First-principles data

La2Pt3Al5 in Ibam
functional: r2SCAN
mean Bader charge (La): 1.51 e
mean Bader charge (Pt): -3.04 e
mean Bader charge (Al): 1.22 e

Sr2Pd7ZnP3 in I-4m2
functional: r2SCAN
mean Bader charge (Sr): 1.41 e
mean Bader charge (Pd): -0.27 e
mean Bader charge (Zn): 0.52 e
mean Bader charge (P): -0.48 e

V3W3Cr in P-1
functional: r2SCAN
mean Bader charge (V): 0.56 e
mean Bader charge (W): -0.56 e
mean Bader charge (Cr): 0.02 e

NbRhGa in P-62m
functional: r2SCAN
mean Bader charge (Nb): 1.10 e
mean Bader charge (Rh): -1.06 e
mean Bader charge (Ga): -0.04 e